First-principles data

With r2SCAN+rVV10, we obtain for monoclinic Ta3Li11O9F4 in Cm a volume of the unit cell (Z = 4) of 983.9 Å³.
Calculations on cubic Rb2SiF6 in Fm-3m with r2SCAN+rVV10 yield a unit cell volume (36 atoms) of 573.1 Å³.
Calculations on tetragonal Sn3ZnRh4Sr2 in P-4m2 with DFT (r2SCAN) yield a conventional cell volume (10 atoms) of 213.9 Å³ and a volume per atom of 21.39 Å³.
Calculations on cubic Pb4Se3S in Pm-3m with DFT-PBE yield a unit-cell volume of 235.2 Å³, a number of formula units Z of 1 and a volume per atom of 29.40 Å³.